Calculated properties

Crystal, Symmetry, System, experiment, Functional, Remark, Result
a-Si18.5La13.1Al4.7O63.7, -, -, -, r2SCAN+rVV10, a learned potential made the glass, Cahill-Pohl minimum thermal conductivity at 300 K 0.88 W/(m K); Cahill-Pohl minimum thermal conductivity at high temperature 0.97 W/(m K); longitudinal speed of sound 4.97 km/s; transverse speed of sound 2.63 km/s
La12Ni5Ga, Immm, -, -, r²SCAN, -, states at the Fermi level per eV per atom of its element (La 5d) 0.88; states at the Fermi level per eV per atom of its element (La 4f) 0.095; states at the Fermi level per eV per atom of its element (Ni 3d) 0.24; states at the Fermi level per eV per atom of its element (Ga 4s) 0.050; states at the Fermi level per eV per atom of its element (Ga 4p) 0.47
Ge3VCl9, Cc, -, -, r2SCAN+U+rVV10, -, magnetic moment 0.15 μB/atom
Y2FeIr2, Immm, -, -, r²SCAN, -, states at the Fermi level per eV per atom of its element (Y 4d) 0.56; states at the Fermi level per eV per atom of its element (Fe 3d) 0.57; states at the Fermi level per eV per atom of its element (Ir 5d) 0.31
CaMg6Zn6, Immm, -, -, r²SCAN, -, electrons outside the atoms per formula unit 0.49
SrCa2WN4, Pmn21, absolute temperature 600 K, -, r²SCAN, -, cubic forces at classical thermal displacements percent of harmonic 21; four phonon percent of heat carrying phonons scattering 9; tunnelling percent of conductivity 11
SrMoF6, P312, -, -, r2SCAN+U, -, effective density of valence states at 300 K 2.1e+21 per cm³; distance to the next valence band of its spin 0.00 eV
ZrFeCo(110), Imma, -, -, r²SCAN, -, work function 3.79 eV
KYAs2O7, C2, -, -, HSE06, -, calculated least direct gap 5.87 eV; calculated band gap with spin-orbit coupling 5.85 eV
24R-SiC, R3m, absolute temperature 300 K, "SiC (6H, P63mc): thermal conductivity 273 W/(m K) (single crystal, along c, 300 K, semi-insulating); SiC (α, P63mc): thermal conductivity 490 W/(m K) (in the basal plane)", r²SCAN, -, lattice thermal conductivity (a) 410 W/(m K); lattice thermal conductivity (b) 410 W/(m K); lattice thermal conductivity (c) 310 W/(m K)
L12 CrCo3, Pm-3m, -, -, r²SCAN, -, density of states within about 0.2 eV of the Fermi level 1.097 states/eV per atom; mean Fermi velocity 2.919 10⁵ m/s; spin polarisation near the Fermi level -30.28 %; largest spin moment on one atom 1.379 μB
AuCd-type MoIr, -, -, -, r²SCAN, -, vibrational free energy (50 K) 31 meV/atom; vibrational free energy (100 K) 28 meV/atom; vibrational free energy (200 K) 11 meV/atom; vibrational free energy (298 K) -17 meV/atom; vibrational free energy (600 K) -147 meV/atom; vibrational free energy (1000 K) -378 meV/atom
YAg2Sb, P63/mmc, -, -, r²SCAN, -, formation energy -0.47 eV/atom
AuSn2Se, R-3m, -, -, r2SCAN+rVV10, -, states at Fermi level with spin-orbit coupling 0.43 per eV per atom
rhombohedral KNbO3, -, -, -, r2SCAN shifted to the HSE06 gap, -, onset of direct absorption at 1 per μm 4.63 eV; calculated onset above band gap 0.95 eV; onset of direct absorption at 10 per μm 4.70 eV; direct absorption at 589 nm 0.00 per μm; efficiency of an ideal solar cell 0.5 μm thick by direct absorption 0.0 %
Lu3TaO7, C2221, -, -, optB88-vdW, -, calculated band gap 3.37 eV
MgRhZn, Amm2, -, -, r²SCAN, -, width of hyperbolic range 0.00 eV; mean interband ε2 from 800 to 2500 nm 28
Cs2VTe2Se, C2/m, -, -, r2SCAN+rVV10, -, mean Bader charge (Cs) 0.79 e; mean Bader charge (V) 1.25 e; mean Bader charge (Te) -0.93 e; mean Bader charge (Se) -0.96 e
Cu2O, Pn-3m, -, -, r²SCAN, -, lowest optical phonon at the zone centre (negative if imaginary) 72.04 cm⁻¹
La3CuSnSe7, P63, "Al_Sn, Δμ at the growth limit of lowest defect ΔH_f", -, r2SCAN+rVV10 with HSE06 band edges, further charges may be stable, formation energy with Fermi level in mid gap -0.50 eV
CaZrF6, Cmme, -, -, r²SCAN, -, field gradient Vzz (Ca) 2.25 ×10²¹ V/m²; field gradient's asymmetry (Ca) 0.31; quadrupole coupling size (Ca) 2.22 MHz; highest NQR line (Ca) 0.471 MHz; field gradient Vzz (Zr) 9.76 ×10²¹ V/m²; field gradient's asymmetry (Zr) 0.22
VNi9In2, P4/mmm, -, -, r²SCAN, -, Curie temperature 36 K; mean field temperature 56 K; Curie Weiss temperature 53 K; magnon bandwidth 259 meV
Ba3Pu2O7, I4/mmm, -, -, r²SCAN, -, formation energy -3.22 eV/atom
cristobalite-type BPO4, -, H_i, -, HSE06, -, transition level above valence band (+1/-1) 5.41 eV; transition level below conduction band (+1/-1) 4.11 eV
HoNi4In6(310), I-42m, ISPIN = 1, -, r²SCAN, -, surface energy 1.28 J/m2
α-NaFeO2-type SrHfN2, -, -, -, r2SCAN shifted to the HSE06 gap, -, refractive index at 589 nm (across c) 3.40; refractive index at 589 nm (along c) 3.29
TlNbH2Cl8, P-1, -, -, HSE06, -, calculated least direct gap 3.16 eV; calculated band gap with spin-orbit coupling 3.02 eV; calculated least direct gap with spin-orbit coupling 3.14 eV
CaMnNbN3(100), Cc, -, -, r²SCAN, -, surface energy 0.99 J/m2
CaGeF6, P-31c, -, -, HSE06, -, calculated smallest direct gap 8.851 eV; median energy of the optical transitions 17.08 eV
SrFe2Ga3, Cmcm, -, -, r²SCAN, -, nearest neighbours (Fe–Ga) 2.49 Å; nearest neighbours (Sr–Ga) 3.21 Å
Y8Se, P-62m, -, -, r²SCAN, -, states at the Fermi level 0.76 per eV per atom
Ga4SnSb2Te, I-42m, -, -, HSE06, -, calculated least direct gap 0.77 eV